GGA-PBEsol predicts that the platinum gold tin germanide PtAuSnGe₇ (#1) has a conventional cell volume (Z = 1) of 188.4 Å³.
HSE predicts that the sodium lanthanum indium chloride NaLaIn₂Cl₆ (#146) has a cell volume V (hexagonal axes, Z = 3) of 986.6 Å³.
r2SCAN+rVV10 predicts that tetragonal perovskite BTO has a unit-cell volume of 64.00 Å³, a number of atoms in the cell of 5 and a volume per atom of 12.80 Å³.
r²SCAN gives the platinum scandium oxide Pt₂ScO₆ (#162) a conventional cell volume (Z = 1) of 102.3 Å³.
MACE-MPA-0+D3(BJ) (machine-learned potential) predicts that delta-gallium selenide has a cell volume of 395.3 Å³ and a number of formula units Z of 8.
r²SCAN predicts that rock-salt TiN (Fm-3m) has a cell volume of 76.27 Å³ and a number of atoms in the cell of 8.
GGA-PBEsol predicts that Zr₂SbP (#194) has a unit-cell volume of 164.8 Å³ and a number of formula units Z of 2.
GGA-PBEsol predicts that Ti3Ta2NbMn3Ru3 (Cmm2) has a unit-cell volume (24 atoms) of 337.0 Å³.
r²SCAN gives Sr3Sc2MoO9 (C2/m) a cell volume of 781.2 Å³ and a number of formula units Z of 4.
r²SCAN predicts that KPdF3 (Fd-3m) has a unit cell volume (80 atoms) of 1356 Å³.
r2SCAN+rVV10 gives Ba₅Sb₃P (#36) a unit cell volume of 1398 Å³ and a number of atoms in the cell of 36.
PET-OMAD-S (machine-learned potential) gives Si₂P₂O (#36) a unit cell volume of 363.1 Å³ and a number of atoms in the cell of 20.
r²SCAN predicts that tantalum oxytribromide (#11) has a unit-cell volume of 685.0 Å³ and a number of atoms in the cell of 20.
GGA-PBE gives In3PAs2 (Imm2) a cell volume of 346.0 Å³ and a number of formula units Z of 2.
GGA-PBEsol predicts that Pd2Mg3 (P-3m1) has a conventional cell volume of 92.36 Å³ and a number of formula units Z of 1.
r2SCAN+rVV10 gives the strontium zinc fluoride SrZnF₄ (#36) a cell volume of 322.8 Å³, a number of formula units Z of 4 and a volume per atom of 13.45 Å³.